Within TM, FeTiAs in P-62m is found to have a D(E) averaged from about 0.2 eV below to about 0.2 eV above EF of 0.719 states/eV per atom, a degree of spin polarisation around EF of -17.23 % and a max. atomic spin moment ms of 2.310 μ_B.